- BiCl3 (R-3c, #167): r2SCAN magnetization M 0.00 μB/atom
- WCo2Ni (I4/mmm, #139): SevenNet-0 (machine-learned potential) elastic tensor component C44 120.0 GPa, Poisson's ratio νH in the Hill approximation 0.366, aggregate compressional wave velocity VP 5.147 km/s, polycrystalline transverse sound velocity 2.367 km/s, ΘD (elastic) 348.3 K